DFT results

RbGdTe4 (P4/nbm), at 300 K by r2SCAN+rVV10 -> phonon thermal conductivity along the a axis 1.8 W/(m·K), κ_lat (b axis) 1.8 W/(m·K), κ_lat (c axis) 0.63 W/(m·K)
Zn2CdMg2Se5 (No. 44), at 300 K by r2SCAN+rVV10 -> lattice component of thermal conductivity (κl) 6.5 W/(m·K), lattice thermal conductivity without isotope scattering 6.7 W/(m·K), lattice thermal conductivity at a grain size of 100 nm 3.4 W/(m·K), lattice thermal diffusivity 4.2 mm²/s, isochoric volumetric heat capacity 1.56 MJ/(m³ K), anharmonic linewidth/frequency (heat-capacity-weighted, %) 1.1
SnVO5P (No. 2), at 300 K by r2SCAN+U -> lattice component of thermal conductivity (κl) 2.5 W/(m·K), lattice thermal conductivity without isotope scattering 2.5 W/(m·K), lattice thermal conductivity at a grain size of 100 nm 2.0 W/(m·K), lattice thermal diffusivity 1.1 mm²/s, isochoric volumetric heat capacity 2.30 MJ/(m³ K), anharmonic linewidth/frequency (heat-capacity-weighted, %) 2.8
6H-perovskite Ru2MgBa3O9, at 600 K by DFT (r2SCAN) -> lattice component of thermal conductivity (κl) 2.1 W/(m·K), lattice thermal conductivity without isotope scattering 2.1 W/(m·K), lattice thermal conductivity at a grain size of 100 nm 1.8 W/(m·K), lattice thermal diffusivity 0.73 mm²/s, isochoric volumetric heat capacity 2.86 MJ/(m³ K), anharmonic linewidth/frequency (heat-capacity-weighted, %) 4.1
HgMg3S4 (No. 31), at 300 K by DFT (r2SCAN) -> phonon thermal conductivity along the a axis 4.2 W/(m·K), κ_lat (b axis) 3.4 W/(m·K), κ_lat (c axis) 4.6 W/(m·K)
Bi2ZnO6 (P-31m), at 300 K by DFT (r2SCAN) -> phonon thermal conductivity along the a axis 3.5 W/(m·K), κ_lat (b axis) 3.5 W/(m·K), κ_lat (c axis) 3.8 W/(m·K)
chalcopyrite Ga2SbAs, at 300 K by r2SCAN+rVV10 -> phonon thermal conductivity along the a axis 23 W/(m·K), κ_lat (b axis) 23 W/(m·K), κ_lat (c axis) 20 W/(m·K)
ZnLaPO (No. 166), at 300 K by DFT (r2SCAN) -> phonon thermal conductivity along the a axis 10 W/(m·K), κ_lat (b axis) 10 W/(m·K), κ_lat (c axis) 6.1 W/(m·K)
C12A7 electride (Al7Ca6O16), at 300 K by DFT (r2SCAN) (remark: metallic, and in good metals electrons carry most of the heat; the lattice part leaves out scattering by electrons, so may be too high) -> lattice component of thermal conductivity (κl) 4.5 W/(m·K), lattice thermal conductivity without isotope scattering 4.5 W/(m·K), lattice thermal conductivity at a grain size of 100 nm 2.8 W/(m·K), lattice thermal diffusivity 2.2 mm²/s, isochoric volumetric heat capacity 2.01 MJ/(m³ K), anharmonic linewidth/frequency (heat-capacity-weighted, %) 2.0
GaInCu2Te4 (No. 121), at 600 K by r2SCAN+rVV10 -> phonon thermal conductivity along the a axis 4.4 W/(m·K), κ_lat (b axis) 4.4 W/(m·K), κ_lat (c axis) 3.5 W/(m·K)
GaSr2BaO4F (No. 140), at 600 K by DFT (r2SCAN) -> lattice component of thermal conductivity (κl) 1.6 W/(m·K), lattice thermal conductivity without isotope scattering 1.6 W/(m·K), lattice thermal conductivity at a grain size of 100 nm 1.4 W/(m·K), lattice thermal diffusivity 0.61 mm²/s, isochoric volumetric heat capacity 2.62 MJ/(m³ K), anharmonic linewidth/frequency (heat-capacity-weighted, %) 5.8
YbI2 (No. 164), at 300 K by r2SCAN+rVV10 -> phonon thermal conductivity along the a axis 2.5 W/(m·K), κ_lat (b axis) 2.5 W/(m·K), κ_lat (c axis) 0.61 W/(m·K)
SrRuO4 (I41/amd), at 300 K by DFT (r2SCAN) -> phonon thermal conductivity along the a axis 2.5 W/(m·K), κ_lat (b axis) 2.5 W/(m·K), κ_lat (c axis) 3.8 W/(m·K)
ErLiO2 (No. 14), at 600 K by DFT (r2SCAN) -> phonon thermal conductivity along the a axis 2.9 W/(m·K), κ_lat (b axis) 3.0 W/(m·K), κ_lat (c axis) 2.7 W/(m·K)
Ru2Eu5O12 (No. 12), at 600 K by DFT (r2SCAN) -> phonon thermal conductivity along the a axis 3.9 W/(m·K), κ_lat (b axis) 5.2 W/(m·K), κ_lat (c axis) 3.4 W/(m·K)
Sn7Ti3O20 (No. 65), at 300 K by DFT (r2SCAN) -> lattice component of thermal conductivity (κl) 16 W/(m·K), lattice thermal conductivity without isotope scattering 17 W/(m·K), lattice thermal conductivity at a grain size of 100 nm 9.3 W/(m·K), lattice thermal diffusivity 6.1 mm²/s, isochoric volumetric heat capacity 2.66 MJ/(m³ K), anharmonic linewidth/frequency (heat-capacity-weighted, %) 1.5
MnCs2Te2 (No. 72), at 300 K by r2SCAN+rVV10 -> lattice component of thermal conductivity (κl) 0.71 W/(m·K), lattice thermal conductivity without isotope scattering 0.71 W/(m·K), lattice thermal conductivity at a grain size of 100 nm 0.59 W/(m·K), lattice thermal diffusivity 0.75 mm²/s, isochoric volumetric heat capacity 0.95 MJ/(m³ K), anharmonic linewidth/frequency (heat-capacity-weighted, %) 3.1
Mn3WO6 (R3), at 300 K by r2SCAN+U -> phonon thermal conductivity along the a axis 3.6 W/(m·K), κ_lat (b axis) 3.6 W/(m·K), κ_lat (c axis) 3.3 W/(m·K)
MgTiO3 (P-1), at 300 K by DFT (r2SCAN) -> phonon thermal conductivity along the a axis 18 W/(m·K), κ_lat (b axis) 16 W/(m·K), κ_lat (c axis) 10 W/(m·K); vs experimental value: MgTiO3 (R-3): thermal conductivity 7.53 W/(m K) (commercial dielectric ceramic grade)
LaSeCl (No. 62), at 600 K by r2SCAN+rVV10 -> lattice component of thermal conductivity (κl) 1.3 W/(m·K), lattice thermal conductivity without isotope scattering 1.3 W/(m·K), lattice thermal conductivity at a grain size of 100 nm 1.1 W/(m·K), lattice thermal diffusivity 0.79 mm²/s, isochoric volumetric heat capacity 1.63 MJ/(m³ K), anharmonic linewidth/frequency (heat-capacity-weighted, %) 3.5
post-titanite CaGe2O5, at 300 K by DFT (r2SCAN) -> phonon thermal conductivity along the a axis 7.7 W/(m·K), κ_lat (b axis) 12 W/(m·K), κ_lat (c axis) 12 W/(m·K)
Ti2CuO5 (No. 15), at 300 K by DFT (r2SCAN) -> phonon thermal conductivity along the a axis 5.0 W/(m·K), κ_lat (b axis) 4.8 W/(m·K), κ_lat (c axis) 6.9 W/(m·K)
BaAu2O4 (I41/a), at 300 K by DFT (r2SCAN) -> lattice component of thermal conductivity (κl) 12 W/(m·K), lattice thermal conductivity without isotope scattering 12 W/(m·K), lattice thermal conductivity at a grain size of 100 nm 6.4 W/(m·K), lattice thermal diffusivity 5.4 mm²/s, isochoric volumetric heat capacity 2.15 MJ/(m³ K), anharmonic linewidth/frequency (heat-capacity-weighted, %) 1.5
ZnCaOSe (No. 186), at 300 K by DFT (r2SCAN) -> phonon thermal conductivity along the a axis 5.9 W/(m·K), κ_lat (b axis) 5.9 W/(m·K), κ_lat (c axis) 4.1 W/(m·K)